Calculated properties

crystal	space group	system	theory	RPBE reaction energy for formation from the competing phases [meV atom⁻¹]
trigonal Cu3CsSe2	#164	compare: mixture	RPBE against the same mixture	-86
hexagonal Ga4Ni5Nb	#194	compare: mixture	RPBE against the same mixture	33
tetragonal Ga2Mg2Lu	#139	compare: mixture	RPBE against the same mixture	50
rhombohedral BiNaGe2O6	#146	compare: mixture	RPBE against the same mixture	216
cubic ZnCu2O4	#227	compare: mixture	RPBE against the same mixture	97
rhombohedral Ni4KSb2	#166	compare: mixture	RPBE against the same mixture	-19
trigonal La2NaPS2	#164	compare: mixture	RPBE against the same mixture	3
rhombohedral CrK4Se2Cl3	#166	compare: mixture	RPBE against the same mixture	60
orthorhombic CoWP	#62	compare: mixture	RPBE against the same mixture	-10
MgTiO(PO4)F	P212121	compare: mixture	RPBE against the same mixture	89
monoclinic ThInNa3O5	#8	compare: mixture	RPBE against the same mixture	60
orthorhombic ZnSiO3	#67	compare: mixture	RPBE against the same mixture	19
monoclinic SiPN3	#9	compare: mixture	RPBE against the same mixture	13
cubic BiPd2Y	#225	compare: mixture	RPBE against the same mixture	69
monoclinic Hg3Tl2Se4	#15	compare: mixture	RPBE against the same mixture	-5